Ta3VMn4 in P4/mmm was studied in DFT-r2SCAN, where its reflectance (450 nm) equals 55 %, its reflectance (550 nm) equals 55 %, its reflectance (633 nm) equals 55 % and its reflectance (650 nm) equals 55 %.